DFT (PBEsol) predicts that BiSn₃ (I4̄2d) has a lowest optical phonon at the zone centre (negative if imaginary) of 16.03 cm⁻¹.
r²SCAN+D3(BJ)-ATM gives Rb3LuCl6 (R-3) a lowest optical phonon at the zone centre (negative if imaginary) of 46.13 cm⁻¹, a mean electronic relative permittivity of 2.410, a long-wavelength refractive index (mean over directions) of 1.552 and a birefringence (extraordinary less ordinary index) of 0.003.
PET-OMAD-S (machine-learned potential) predicts that VNa₂KSe₄ (I4̄2m) has a lowest optical phonon at the zone centre (negative if imaginary) of 38.65 cm⁻¹.
DFT (PBEsol) predicts that spinel V₂MgO₄ (+1.6% [001] uniaxial strain) (remark: not the ground state) has a lowest optical phonon at the zone centre (negative if imaginary) of -103.5 cm⁻¹.
PET-OMat-S (machine-learned potential) gives Cd₃MgS₂Se₂ (R3m) (-1% biaxial strain parallel to (0001)) a lowest optical phonon at the zone centre (negative if imaginary) of 46.94 cm⁻¹.
DFT (PBEsol) gives CuBa₄LiC₂O₁₀ (I4̄2m) (-0.75% [100] uniaxial strain) a lowest optical phonon at the zone centre (negative if imaginary) of 54.51 cm⁻¹.
HSE06+D3(BJ) predicts that In₄TeSe₂S (Cm) (-1.5% biaxial strain parallel to (100)) has a lowest optical phonon at the zone centre (negative if imaginary) of 41.03 cm⁻¹.
DFT (PBEsol) gives PdPbF6 (R-3) (+1% biaxial strain in the (0001) plane) a lowest optical phonon at the zone centre (negative if imaginary) of 84.37 cm⁻¹, a mean electronic relative permittivity of 3.950 and a long-wavelength refractive index (mean over directions) of 1.988.
MACE-MPA-0 (machine-learned potential) predicts that Al₃NiPtIr (P4mm) has a lowest optical phonon at the zone centre (negative if imaginary) of 64.14 cm⁻¹.
r2SCAN meta-GGA predicts that ordered CdSe₀.₆₂₅Te₀.₃₇₅ (P3m1) has a lowest optical phonon at the zone centre (negative if imaginary) of 15.31 cm⁻¹, a mean lattice thermal conductivity at 300 K of 3.402 W/(m K), a lattice thermal conductivity across the c axis at 300 K of 3.641 W/(m K), a lattice thermal conductivity along the c axis at 300 K of 2.924 W/(m K) and a mean lattice thermal conductivity at 300 K with a single isotope of each element of 3.442 W/(m K).
DFT-LDA predicts that Cd₄S₂SeTe (I4̄2m) has a lowest optical phonon at the zone centre (negative if imaginary) of 43.50 cm⁻¹.
r2SCAN meta-GGA gives Mg3BN3 (P4/mmm) (-2.4% uniaxial strain along [001]) a lowest optical phonon at the zone centre (negative if imaginary) of 151.1 cm⁻¹, a mean lattice thermal conductivity at 300 K of 16.14 W/(m K), a lattice thermal conductivity across the c axis at 300 K of 19.61 W/(m K) and a mean lattice thermal conductivity at 300 K with a single isotope of each element of 16.70 W/(m K).
HSE06 hybrid DFT predicts that Co2Al2Ge (P-3m1) has a lowest optical phonon at the zone centre (negative if imaginary) of 164.3 cm⁻¹.
r2SCAN meta-GGA predicts that Pt2Si (P-62m) has a lowest optical phonon at the zone centre (negative if imaginary) of -44.97 cm⁻¹.
HSE06 hybrid DFT gives chalcopyrite GaCuSe₂ (+1% biaxial strain parallel to (100)) a lowest optical phonon at the zone centre (negative if imaginary) of 64.60 cm⁻¹.
PBEsol+D3(BJ) predicts that BiSF (P3m1) (remark: doubtful: it relaxed to a cell whose proportions differ from the given one's by over 8%) has a lowest optical phonon at the zone centre (negative if imaginary) of 130.6 cm⁻¹.
r2SCAN meta-GGA gives GaCu₂Rh (P4/mmm) (+2% [110] uniaxial strain) a lowest optical phonon at the zone centre (negative if imaginary) of 143.7 cm⁻¹.
r²SCAN+D3(BJ) predicts that CdI2-type VI₂ (-3% [11̄00] uniaxial strain) has a lowest optical phonon at the zone centre (negative if imaginary) of 89.88 cm⁻¹.
r2SCAN meta-GGA gives Ge2BiSbSe5 (Cm) (-1% uniaxial strain along [100]) a lowest optical phonon at the zone centre (negative if imaginary) of -73.21 cm⁻¹.
PET-OMat-S (machine-learned potential) predicts that Ag2GeSTe2 (P3m1) has a lowest optical phonon at the zone centre (negative if imaginary) of -54.81 cm⁻¹.
r2SCAN meta-GGA predicts that Sc2Zr2CoNiZn2 (I4mm) (at 4 GPa) has a lowest optical phonon at the zone centre (negative if imaginary) of 86.69 cm⁻¹.
PET-MAD-S 1.6 (machine-learned potential) predicts that Rh₆Zr₂B (Fm3̄m) has a lowest optical phonon at the zone centre (negative if imaginary) of 88.28 cm⁻¹.
rVV10 gives C₃H₃BrN₂O₃ (P2₁/m) a lowest optical phonon at the zone centre (negative if imaginary) of 38.69 cm⁻¹.
PET-OMat-S (machine-learned potential) predicts that Mg₆Cr (Fm3̄m) (remark: not the ground state) has a lowest optical phonon at the zone centre (negative if imaginary) of -47.92 cm⁻¹.
r2SCAN meta-GGA predicts that BaCuZnGa (R3m) has a lowest optical phonon at the zone centre (negative if imaginary) of 60.59 cm⁻¹.
HSE06 hybrid DFT gives Cd₂MgSe₃ (Cmc2₁) (+2% biaxial strain parallel to (001)) a lowest optical phonon at the zone centre (negative if imaginary) of 42.14 cm⁻¹.
r2SCAN meta-GGA predicts that TiGeO4 (I-4m2) (on the lattice of TiSnO4) has a lowest optical phonon at the zone centre (negative if imaginary) of 137.8 cm⁻¹, a mean electronic relative permittivity of 5.243, a long-wavelength refractive index (mean over directions) of 2.290 and a birefringence (extraordinary less ordinary index) of 0.062.
PET-OMAD-S+D3(BJ) (machine-learned potential) predicts that AlBaNaH₆ (F4̄3m) has a lowest optical phonon at the zone centre (negative if imaginary) of 109.1 cm⁻¹.
DFT (PBEsol) gives AlBaSiF (P4/nmm) a lowest optical phonon at the zone centre (negative if imaginary) of 82.11 cm⁻¹.
PET-OMAD-S (machine-learned potential) predicts that Zn₂Ti₆As (P6̄2m) has a lowest optical phonon at the zone centre (negative if imaginary) of 114.1 cm⁻¹.
SevenNet-0 (machine-learned potential) gives PbSnSr₆NF (F4̄3m) a lowest optical phonon at the zone centre (negative if imaginary) of 16.43 cm⁻¹.
PET-OMat-S (machine-learned potential) predicts that Al₂Cd (Fm3̄m) has a lowest optical phonon at the zone centre (negative if imaginary) of 190.3 cm⁻¹.